DFT results

formula & space group & theory & result \\
\hline
MnP-type PdSi & Pnma & DFT-r2SCAN & unit cell volume (Z = 4) 118.1 Å³; volume per atom 14.76 Å³ \\
CsKYInCl6 & R3, No. 146 & DFT-r2SCAN & unit cell volume (hexagonal axes) 1027 Å³; number of formula units Z 3 \\
La2ScMoO6 & P21/c, No. 14 & DFT-r2SCAN & unit cell volume (20 atoms) 266.2 Å³ \\
ThPtPb & P-62m & DFT-r2SCAN & conventional cell volume (9 atoms) 221.4 Å³; volume per atom 24.61 Å³ \\